[r2SCAN] Mg14CoBi (P-6m2) (remark: metallic, and in good metals electrons carry most of the heat): B/G ratio = 2.00, longitudinal wave velocity = 4.94 km s⁻¹, shear sound velocity = 2.71 km s⁻¹, Debye-averaged speed of sound = 3.02 km s⁻¹, Debye temperature = 321 K, lower limit of lattice thermal conductivity = 0.74 W m-1 K-1
[r²SCAN+rVV10] massicot (lead(II) oxide): B/G ratio = 1.99, longitudinal wave velocity = 2.26 km s⁻¹, shear sound velocity = 1.24 km s⁻¹, Debye-averaged speed of sound = 1.38 km s⁻¹, Debye temperature = 154 K, lower limit of lattice thermal conductivity = 0.37 W m-1 K-1
[r²SCAN+rVV10] Sn4BiSb3 (Pm-3m) (remark: metallic, and in good metals electrons carry most of the heat): B/G ratio = 2.01, longitudinal wave velocity = 3.62 km s⁻¹, shear sound velocity = 1.98 km s⁻¹, Debye-averaged speed of sound = 2.20 km s⁻¹, Debye temperature = 213 K, lower limit of lattice thermal conductivity = 0.45 W m-1 K-1
[r2SCAN] SrCa2YRh (P4/mmm) (remark: metallic, and in good metals electrons carry most of the heat): B/G ratio = 1.90, longitudinal wave velocity = 4.13 km s⁻¹, shear sound velocity = 2.30 km s⁻¹, Debye-averaged speed of sound = 2.56 km s⁻¹, Debye temperature = 233 K, lower limit of lattice thermal conductivity = 0.45 W m-1 K-1